First-principles data

orthorhombic Cd₄Te₃S (Pmn2₁, #31), In_Cd, on the 2a site, fractional coordinates 0, 0.83, 0.46 | hybrid DFT (HSE06) | transition level above valence band (+1/0) 1.62 eV | transition level below conduction band (+1/0) 0.02 eV
monoclinic Sr₃ScP₃ (P2₁/c, #14), Zr_Sc | hybrid DFT (HSE06) | transition level above valence band (+1/0) 1.72 eV | transition level below conduction band (+1/0) 0.63 eV
orthorhombic Be₂Te₇Cl₆ (Pnnm, #58), v_Cl, Wyckoff site 8h, x = 0.14, y = 0.15, z = 0.15 | hybrid DFT (HSE06) | transition level above valence band (+1/-1) 1.00 eV | transition level below conduction band (+1/-1) 0.79 eV
monoclinic Zn₂Si₂SbAs₃ (C2, #5), O_As, 4c position, (x, y, z) = (0.25, 0.27, 0.74) | hybrid DFT (HSE06) | transition level above valence band (+1/-1) 0.91 eV | transition level below conduction band (+1/-1) 0.47 eV
zinc-blende gallium monoarsenide (F4̄3m, #216), Tiᵢ | r2SCAN with HSE06 band edges (remark: further charges may be stable) | transition level above valence band (+2/+1) 0.44 eV | transition level below conduction band (+2/+1) 0.91 eV
diamond cubic Si (Fd-3m), Zn on Si's site next to interstitial Co | DFT (r2SCAN) | transition level above valence band (+1/0) -0.06 eV | transition level above valence band (0/-1) 0.23 eV
tetragonal Sr₃GeO₅ (P4/ncc, #130), As_Ge | hybrid DFT (HSE06) | transition level above valence band (+1/-1) 3.24 eV | transition level below conduction band (+1/-1) 1.39 eV
K4Na2Si6O15 (C2/c), Na vacancy | DD-RSH-CAM | transition level above valence band (+1/0) 2.10 eV | transition level below conduction band (+1/0) 6.93 eV | transition level above valence band (0/-1) 2.67 eV | transition level below conduction band (0/-1) 6.36 eV
rhombohedral Sr₂O(CN₂) (R3̄m, #166), v_O | r2SCAN with HSE06 band edges (remark: further charges may be stable) | transition level above valence band (+2/+1) 1.72 eV | transition level below conduction band (+2/+1) 3.20 eV | transition level above valence band (+1/0) 3.31 eV | transition level below conduction band (+1/0) 1.60 eV
monoclinic Cs₃Al₂Sb₃ (P2₁/m, #11), Gd_Cs, Wyck. 2e, frac. coords [0.96, 0.25, 0.6] | r2SCAN+rVV10 with HSE06 band edges (remark: 4f levels left out) | transition level above valence band (+2/+1) 0.50 eV | transition level below conduction band (+2/+1) 0.75 eV | transition level above valence band (+1/0) 0.79 eV | transition level below conduction band (+1/0) 0.47 eV
monoclinic V₂O₃(SeO₃)₂ (P2₁/c, #14), Va_V, Wyck. 4e, frac. coords [0.39, 0.13, 0.63] | r2SCAN+rVV10 with HSE06 band edges | transition level above valence band (-1/-2) 2.41 eV | transition level below conduction band (-1/-2) 0.89 eV | transition level above valence band (-2/-3) 2.89 eV | transition level below conduction band (-2/-3) 0.41 eV | transition level above valence band (-3/-5) 2.96 eV | transition level below conduction band (-3/-5) 0.35 eV
monoclinic zirconium oxide (P2₁/c, #14), Ge_Zr–Ge_Zr center | DFT (r2SCAN) | transition level above valence band (+1/0) 0.18 eV | transition level above valence band (0/-2) 3.00 eV | transition level above valence band (-2/-4) 3.45 eV